Calculated properties

According to r2SCAN, tetragonal Fe6GaGe (P4/mmm) has a conventional cell volume of 97.19 Å³, a number of atoms in the cell of 8 and a volume per atom of 12.15 Å³. According to r²SCAN+rVV10, monoclinic Sb2SeTe2 (P21/m) has a conventional cell volume of 320.4 Å³, a number of atoms in the cell of 10 and a volume per atom of 32.04 Å³. At the SevenNet-0 (machine-learned potential) level, monoclinic CdMg3S6Zn2 (Pm) shows a conventional cell volume of 271.2 Å³, a number of atoms in the cell of 12 and a volume per atom of 22.60 Å³. At the r²SCAN+U level, orthorhombic CsFeMoO5 (Pnma) shows a conventional cell volume of 679.7 Å³ and a number of formula units Z of 4. According to HSE06, rhombohedral InRbS2 (R-3m) has a conventional cell volume (hexagonal axes) of 303.9 Å³ and a number of formula units Z of 3. According to PET-OMat-S (machine-learned potential), tetragonal GdNiSb2 (P4/nmm) has a conventional cell volume (8 atoms) of 182.4 Å³. At the r²SCAN+rVV10 level, rhombohedral BaGe7P12 (R-3) shows a conventional cell volume (hexagonal axes) of 1288 Å³ and a number of formula units Z of 3. According to r²SCAN+D3(BJ), orthorhombic Mo3NbS8 (Pmm2) has a conventional cell volume (Z = 1) of 217.8 Å³.